Calculated properties

Crystal & Space group & System & Method & Remark & Result & measured \\
\hline
ordered Rb$_{0.5}$K$_{0.5}$CdP & P$\bar{3}$m1 & - & r²SCAN+rVV10 & - & energy above hull 13 meV/atom; cohesive energy 2.38 eV/atom; density 4.03 g/cm³ & - \\
Ca$_{4}$SnBiH & Cmcm & - & r²SCAN+rVV10 & - & calculated band gap 0.10 eV & - \\
Pd$_{2}$GeO$_{6}$ & C2/m & holes & r²SCAN with spin–orbit coupling & - & highest power factor over relaxation time (300 K) 13 ×10¹⁰ W/(m K² s); highest power factor over relaxation time (600 K) 25 ×10¹⁰ W/(m K² s); highest power factor over relaxation time (900 K) 28 ×10¹⁰ W/(m K² s) & - \\
V$_{2}$O$_{5}$(001)/hexagonal MoS$_{2}$(0001) junction & - & - & r²SCAN+rVV10 & - & work of separation 0.21 J/m²; shortest distance across 2.83 Å; interface dipole 1.72 eV & - \\
La$_{4}$SnPbGe$_{4}$ & P4/m & - & PET-MAD-S 1.6 (machine-learned potential) & - & volume 26.7 Å³ per atom & - \\
Hg6Ge2O7 & C2/m & - & r²SCAN with spin–orbit coupling & - & valence spin splitting 0.00 meV; valence spin splitting coefficient α 0.00 eV Å; conduction spin splitting 0.00 meV; conduction spin splitting coefficient α 0.00 eV Å & - \\
ordered Sr$_{0.8}$Ba$_{0.2}$O & I4/mmm & - & DFT-PBEsol & - & volume 17.7 Å³ per atom & - \\
V$_{3}$Mo$_{3}$Si$_{2}$ & Pmm2 & - & DFT (r2SCAN) & - & unscreened plasma energy of free electrons 3.35 eV; least unscreened plasma energy over polarisations 2.84 eV; lowest plasmon 21.81 eV; sunlight absorbed by an opaque piece 38 %; daylight through a 10 nm film 12 %; width of hyperbolic range 0.00 eV & - \\
ordered Sn$_{0.5}$Ge$_{0.5}$S$_{0.25}$Se$_{0.75}$ & R3m & +0.75% uniaxial strain along [11-20] & MACE-MPA-0 (machine-learned potential) & doubtful: it relaxed to a cell whose proportions differ from the given one's by over 8% & lowest optical phonon at the zone centre (negative if imaginary) 42.41 cm⁻¹ & - \\
Fe2V2O7 & C2/m & - & r²SCAN+U & - & hole mass (along b) 4.3 m_e; hole mass (along a) 6.3 m_e & - \\
Mg$_{2}$MnN$_{3}$ & Cmc2$_{1}$ & - & DFT (r2SCAN) & - & bulk over shear modulus 2.72; longitudinal sound speed 6.99 km/s; transverse sound speed 3.47 km/s; mean sound speed 3.90 km/s; Debye temperature 511 K; minimum lattice thermal conductivity 1.5 W/(m K) & - \\
TeSe$_{4}$ & Cc & - & r²SCAN+rVV10 & - & mean Bader basin volume (Te) 27.7 Å³; mean Bader basin volume (Se) 32.7 Å³ & - \\
PdCuBr$_{6}$ & C2/m & 2D form, 2 layers & r²SCAN+rVV10 & - & surface ionization energy 6.57 eV & - \\
ZrCrSi & P4/nmm & - & DFT (r2SCAN) & - & absorption of a small sphere in water (400 to 700 nm) 15 μm²/μm³; absorption of a small sphere in water (700 to 1350 nm) 4.7 μm²/μm³ & - \\
Au8Ge2Bi & C2/m & - & DFT (r2SCAN) & - & reflectance (450 nm) 65 %; reflectance (550 nm) 67 %; reflectance (633 nm) 71 %; reflectance (650 nm) 71 % & - \\
TlFe2Br6Cl2 & P-3 & - & r²SCAN+U+rVV10 shifted to the HSE06 gap & - & refractive index at long wavelengths 2.15; electronic permittivity 4.63; refractive index at 589 nm 3.00; birefringence at long wavelengths 0.006; birefringence at 589 nm 0.088; onset of direct absorption at 1 per μm 1.77 eV & - \\
HoPtBi & F-43m & holes & hybrid DFT (HSE06) & - & Seebeck coefficient at 300 K (doping 1e+18 per cm³) 66 μV/K; Seebeck coefficient at 300 K (doping 1e+19 per cm³) 163 μV/K; Seebeck coefficient at 300 K (doping 1e+20 per cm³) 79 μV/K; Seebeck coefficient at 300 K (doping 1e+21 per cm³) 22 μV/K & - \\
Ti$_{3}$AsTe$_{3}$ & P6$_{3}$/m & - & hybrid DFT (HSE06) & - & calculated band gap 0.00 eV & - \\
ZrRh & Cmcm & (001) facet, outermost layer ZrRh, subsurface ZrRh & DFT (r2SCAN) & - & tensile surface stress averaged over directions 3.2 N/m & - \\
RaYCuCoO$_{5}$ & P4/nmm & - & r²SCAN+U & - & energy above hull 15 meV/atom; density 7.33 g/cm³; formation energy with spin-orbit coupling -2.262 eV/atom & - \\
Ce$_{2}$CuGa$_{3}$ & P3m1 & - & DFT (r2SCAN) & - & volume 21.9 Å³ per atom & - \\
Ti3MnRh2Al3 & P-62m & - & DFT (r2SCAN) & metallic, and in good metals electrons carry most of the heat & bulk over shear modulus 2.31; longitudinal sound speed 6.57 km/s; transverse sound speed 3.44 km/s; mean sound speed 3.85 km/s; Debye temperature 469 K; minimum lattice thermal conductivity 1.3 W/(m K) & - \\
AgZnAlF$_{6}$ & P$\bar{3}$1c & - & hybrid DFT (HSE06) & - & electronic permittivity 2.13; refractive index 1.46; birefringence 0.020; reflectance below the gap 0.035; electronic polarisability 7.71 Å³ per formula unit & - \\
Sr$_{2}$FeScO$_{5}$ & Cmc2$_{1}$ & - & r²SCAN+U & - & mean on site force constant (Sr) 141 N/m; mean on site force constant (Fe) 322 N/m; mean on site force constant (Sc) 215 N/m; mean on site force constant (O) 160 N/m & - \\
ruthenium tetracarbonyl & Ibam & O monovacancy ($\mathrm{V_{O}}$), site 8j at 0.09 0.4 0, in the growth that favours it most & r²SCAN+rVV10 with HSE06 band edges & - & formation energy with Fermi level at valence band top (charge 0) 2.95 eV; formation energy with Fermi level at valence band top (charge -1) 4.03 eV; formation energy with Fermi level at valence band top (charge -2) 5.72 eV & - \\
YAM (yttrium aluminium monoclinic) & - & O monovacancy ($\mathrm{V_{O}}$), site 4e at 0.08 0.51 0.39 & hybrid DFT (HSE06) & further charges may be stable & transition level above valence band (+2/+1) 3.57 eV; transition level below conduction band (+2/+1) 2.46 eV; transition level above valence band (+1/0) 4.53 eV; transition level below conduction band (+1/0) 1.50 eV & - \\
LaTaS$_{4}$ & I4$_{1}$/amd & - & r²SCAN+rVV10 & - & bulk modulus 56 GPa & - \\
TeSe$_{2}$ & P1 & - & r²SCAN+rVV10 & - & nearest neighbours (Se–Se) 2.38 Å; nearest neighbours (Te–Se) 2.56 Å & - \\
C$_{14}$H$_{9}$CuNO$_{5}$ & P2$_{1}$ & - & r²SCAN+rVV10 & - & electrons per atom (filled shells, C 2p) 2.6; band centre from the valence band top (filled shells, C 2p) -5.32 eV; electrons per atom (filled shells, O 2p) 4.7; band centre from the valence band top (filled shells, O 2p) -3.74 eV & - \\
Sr4N2BrCl & R-3m & - & DFT (r2SCAN) & - & hole mass (in the ab plane) 10 m_e; hole mass (along c) 48 m_e & - \\
FeCoPd$_{3}$ & P2$_{1}$/m & - & r²SCAN with spin–orbit coupling & - & orbital moments (spins along b, Co) 0.080 μB & - \\
chalcopyrite AgTlSe2 & I-42d & - & HISS & - & calculated band gap 0.48 eV & AgTlSe2 (phase not stated): band gap = 0.72 eV \\